crystal	space group	system	method	Sn isomer shift relative to CaSnO3 or SnO2 [mm/s]	electric quadrupole splitting at the tin nucleus [mm/s]	electric field gradient Vzz at Sn [×10²¹ V/m²]	EFG asymmetry parameter η at the Sn site
Sc6Sn2Ge	P-62m, hexagonal	tin-119 Mössbauer spectra	DFT-r2SCAN	1.75	-0.57	6.91	0.00
Sn4GeSe5	I4, tetragonal	tin-119 Mössbauer spectra	r2SCAN+rVV10	3.65	0.12	-1.46	0.23
La3Zn2Sn	P-3m1	119Sn Mössbauer spectrum	DFT-r2SCAN	2.00	-0.11	1.35	0.00
BaMgPdSn2	I-4m2	119Sn Mössbauer spectrum	DFT-r2SCAN	1.95	1.15	-12.7	0.74
Au3Sn2Sb2	C2/m	119Sn Mössbauer spectrum	r2SCAN+rVV10	2.53	0.43	-5.17	0.22
BiSnTe2	Cmcm	119Sn Mössbauer spectrum	r2SCAN+rVV10	3.38	0.58	-6.95	0.02
La2Ag3Al4Sn	P-4m2, tetragonal	tin-119 Mössbauer spectra	DFT-r2SCAN	1.81	0.88	-10.6	0.00
KLiSnBr6	P-31c, trigonal	tin-119 Mössbauer spectra	r2SCAN+rVV10	1.04	0.04	-0.46	0.00
GaAlSn	P21/m, monoclinic	tin-119 Mössbauer spectra	DFT-r2SCAN	2.45	-0.59	7.11	0.21
Y3SnCN	P-3m1	119Sn Mössbauer spectrum	DFT-r2SCAN	2.28	3.35	-40.4	0.00
Sr2Cu2Sn	C2/c	119Sn Mössbauer spectrum	DFT-r2SCAN	1.74	-0.27	3.31	0.14
La2Ag4Ga3Sn	P-4m2, tetragonal	tin-119 Mössbauer spectra	DFT-r2SCAN	1.93	1.18	-14.3	0.00